Simulation summary

Crystal & Space group & Functional & Result \\
\hline
orthorhombic Cu2CdIn2Se5 & C2221, no. 20 & DFT-r2SCAN & unit cell volume 1015 Å³; number of formula units Z 4; volume per atom 25.37 Å³ \\
orthorhombic TaCoNi2Si5 & Imm2, no. 44 & GFN1-xTB (tight binding) & unit cell volume 269.7 Å³; number of formula units Z 2 \\
HfVSiGe & Cm & PET-OMAD-S (machine-learned potential) & unit cell volume (Z = 2) 124.4 Å³ \\
trigonal InAl2As2Bi & P3m1, no. 156 & DFT-r2SCAN & unit cell volume 164.9 Å³; number of formula units Z 1 \\
orthorhombic Th3NiPd2 & Cmcm, no. 63 & DFT-r2SCAN & unit cell volume 566.9 Å³; number of formula units Z 4 \\
orthorhombic In6PSb5 & C222, no. 21 & DFT-r2SCAN & unit cell volume (Z = 2) 802.7 Å³ \\
NaAgRhF6 & P42nm & DFT-r2SCAN & unit cell volume 252.9 Å³; number of formula units Z 2; volume per atom 14.05 Å³ \\
tetragonal ZrNi2Si2 & I4/mmm, no. 139 & MS1 & unit cell volume (10 atoms) 134.9 Å³ \\
matlockite-type BaHCl & - & DFT-HSE06 & unit cell volume 140.2 Å³; number of atoms in the cell 6; volume per atom 23.37 Å³ \\
trigonal B2NP & P-3m1, no. 164 & rVV10 & unit cell volume 87.29 Å³; number of atoms in the cell 8 \\
rhombohedral SnP3 & R-3m, no. 166 & PET-OMat-S (machine-learned potential) & unit cell volume (hexagonal axes, Z = 6) 515.2 Å³ \\
rhombohedral BaSnF6 & R-3, no. 148 & r2SCAN+SOC & unit cell volume (hexagonal axes, Z = 3) 350.8 Å³ \\